Computed values

With r²SCAN, we obtain for Y₆Ni₂Pd [Immm] an enthalpy of formation of -0.36 eV atom⁻¹.
With r²SCAN, we obtain for TiCrB4 [P6/mmm] an electric field gradient (EFG) Vzz at titanium nuclei of 2.13 ×10²¹ V/m², a titanium electric field gradient (EFG) asymmetry parameter of 0.00, a modulus of the titanium nuclear quadrupole coupling e²Qq/h of 12.7 MHz, a frequency of the uppermost Ti NQR line of 2.72 MHz, an electric field gradient (EFG) Vzz at chromium nuclei of 3.18 ×10²¹ V/m² and a chromium electric field gradient (EFG) asymmetry parameter of 0.00.
With r2SCAN+U+rVV10, we obtain for K₂CuVCl₆ [C2] a K 3p orbital occupancy per atom of 6.0, an occupied K 3p band center relative to the valence band maximum of -13.15 eV, a Cu 3d orbital occupancy per atom of 9.8, an occupied Cu 3d band center relative to the valence band maximum of -0.78 eV, a V 3d orbital occupancy per atom of 3.4 and an occupied V 3d band center relative to the valence band maximum of -2.50 eV.
Calculations on Sc₃GaC [Pm3̄m] with r²SCAN yield a single-axis rms displacement u_rms (Sc, 298 K) of 0.083 Å, a single-axis rms displacement u_rms (Ga, 298 K) of 0.087 Å and a single-axis rms displacement u_rms (C, 298 K) of 0.065 Å.
With r²SCAN, we obtain for Zr₅W₃ [P4/mmm] a near-Fermi-level density of states (DOS, window half-width ≈ 0.2 eV) of 1.359 states/eV per atom.
Calculations on HfTa₃C₄ [Pm3̄m] with GGA-PBEsol yield a room-temperature resistivity of 15.2 micro-ohm cm.
With r2SCAN+rVV10, we obtain for C₁₂H₂₂N₆O₁₀ [P1̄] a G of 5.5 GPa, a tensile modulus of 14.6 GPa, a Poisson's ratio of 0.33, a calculated density of 1.58 g/cm^3, a K of 13.1 GPa and a universal elastic anisotropy index of 3.9.
With GGA-PBEsol, we obtain for MgPt₂Al₄ [R3̄m] (wavelength: 800, thickness: 10) an a* (CIE 1976 L*a*b*) of -7, a color coordinate b* of -7, a C* (CIE L*C*h) of 10, a fraction of incident solar radiation absorbed by a flat surface of 37 %, a T_vis (daylight, 10 nm thick film) of 36 % and a bandwidth of hyperbolic dispersion of 0.00 eV.